Cu<sub>2</sub>InGaSe<sub>2</sub>S<sub>2</sub> (space group Fmm2, No. 42)
functional: HSE06
unit cell volume: 695.8 Å³
number of atoms in the cell: 32

Au<sub>2</sub>S (space group Pn-3m, No. 224)
functional: PET-MAD-S 1.6 (machine-learned potential)
unit cell volume (6 atoms): 148.9 Å³
volume per atom: 24.81 Å³

KLiI<sub>2</sub> (space group P4/mmm, No. 123)
functional: PET-OMAD-S (machine-learned potential)
unit-cell volume (4 atoms): 143.1 Å³
volume per atom: 35.78 Å³

Zr<sub>3</sub>Ir<sub>2</sub>Zn<sub>3</sub> (space group P-62m, No. 189)
functional: r2SCAN
conventional cell volume: 145.5 Å³
number of atoms in the cell: 8

LiKTa<sub>2</sub>O<sub>6</sub> (space group R3, No. 146)
functional: SevenNet-0+D3(BJ) (machine-learned potential)
cell volume V (hexagonal axes): 370.0 Å³
number of formula units Z: 3
volume per atom: 12.33 Å³

GdYF<sub>6</sub> (space group P-6, No. 174)
functional: r2SCAN
volume of the unit cell (8 atoms): 109.8 Å³
volume per atom: 13.73 Å³

ZrPd<sub>2</sub>Au (space group I4/mmm, No. 139)
functional: r2SCAN
cell volume V: 133.7 Å³
number of atoms in the cell: 8

Zn<sub>5</sub>In<sub>2</sub>Sn<sub>5</sub>N<sub>12</sub> (space group Pc, No. 7)
functional: r2SCAN+rVV10
cell volume V: 657.6 Å³
number of formula units Z: 2